Computed values

formula & space group & method & result \\
\hline
D022 VAl3 & I4/mmm & HSE & volume of the unit cell 115.0 Å³; number of atoms in the cell 8 \\
V8Ag & #139 & PET-MAD-S 1.6 (machine-learned potential) & volume of the unit cell (Z = 2) 248.8 Å³ \\
BaLaHg4 & #191 & r²SCAN & volume of the unit cell 176.7 Å³; number of atoms in the cell 6; volume per atom 29.45 Å³ \\
Ti2CH3 & #164 & r²SCAN & volume of the unit cell 42.00 Å³; number of atoms in the cell 6 \\
CrTiO2(OH)3 & #8 & r2SCAN+rVV10 & volume of the unit cell (Z = 4) 360.0 Å³ \\
NaSr2IO6 & #14 & GGA-PBE & volume of the unit cell (Z = 2) 285.2 Å³ \\
ordered LiMg0.75Hg0.25As & #215 & r²SCAN & volume of the unit cell 238.1 Å³; number of atoms in the cell 12 \\
rock-salt CaTe & Fm-3m & r²SCAN & volume of the unit cell 259.8 Å³; number of atoms in the cell 8 \\
Li2Y2NpS6 & #12 & r²SCAN & volume of the unit cell (22 atoms) 498.7 Å³; volume per atom 22.67 Å³ \\
Nb3Pd4Si4 & #71 & HSE & volume of the unit cell (Z = 2) 333.2 Å³; volume per atom 15.15 Å³ \\
ZrW2VSi4 & #6 & GGA-PBEsol & volume of the unit cell (8 atoms) 115.8 Å³; volume per atom 14.48 Å³ \\
V2MnNi3Ga2 & #224 & GGA-PBE & volume of the unit cell 193.8 Å³; number of formula units Z 2; volume per atom 12.11 Å³ \\
Co2Fe2Ru2O9 & #165 & PBE+U & volume of the unit cell 316.2 Å³; number of formula units Z 2 \\
LiH2Cl & #38 & r2SCAN+rVV10 & volume of the unit cell 134.5 Å³; number of atoms in the cell 8; volume per atom 16.81 Å³ \\
GeSiO4 & Imm2 & GGA-PBE & volume of the unit cell (24 atoms) 459.1 Å³ \\
ordered ZnSe0.25Te0.75 & #115 & GGA-PBEsol & volume of the unit cell (8 atoms) 211.9 Å³ \\